Computed values

With MACE-MPA-0 (machine-learned potential), we obtain for monoclinic CsK₂Cu₃C₆ in C2/m a cell volume of 584.6 Å³, a number of formula units Z of 2 and a volume per atom of 24.36 Å³.
With GGA-PBEsol, we obtain for orthorhombic W₃Mo₅ in Imm2 a cell volume of 247.4 Å³, a number of formula units Z of 2 and a volume per atom of 15.47 Å³.